compound, space group, method, remark, net magnetisation [μB per formula unit]
CrNaSi₂O₆ pyroxene, -, PBEsol, in its own antiferromagnetic order, 0.00
V₅La₂Sb₃, "R-3m, rhombohedral", r2SCAN+rVV10, -, 0.29